DFT results

- Ag3BiTe3 in R-3, (10-10)-oriented surface, Ag3BiTe3-terminated, with Ag3BiTe3 beneath, from the bulk band edges: r2SCAN+rVV10 surface ionization energy 5.14 eV
- ScZr4 in I4/m: GGA-PBEsol single-crystal elastic constant C33 110.8 GPa, single-crystal elastic constant C44 47.92 GPa, Poisson's ratio (Voigt–Reuss–Hill average) 0.328, aggregate compressional wave velocity V_P 4.658 km/s, polycrystalline transverse sound velocity 2.357 km/s, elastic Debye temperature θ_D 279.6 K